Simulation summary

| Compound | Symmetry | System | Theory | Result |
|---|---|---|---|---|
| Al₄Pt₁₃Y₆ | Im3̄m | - | r2SCAN meta-GGA | mean linear expansion coefficient α at 100 K 6.3 ppm/°C; mean linear expansion coefficient α at 200 K 8.1 ppm/°C; mean linear expansion coefficient α at 300 K 8.6 ppm/°C; mean linear expansion coefficient α at 400 K 8.8 ppm/°C; mean linear expansion coefficient α at 500 K 8.9 ppm/°C; mean linear expansion coefficient α at 700 K 9.0 ppm/°C |
| BaZnAs2O7 | P21/c | electrons | r2SCAN+SOC | max. power factor/τ (T = 300 K) 2.8 ×10¹⁰ W/(m K² s); max. power factor/τ (T = 600 K) 7.7 ×10¹⁰ W/(m K² s); max. power factor/τ (T = 900 K) 14 ×10¹⁰ W/(m K² s) |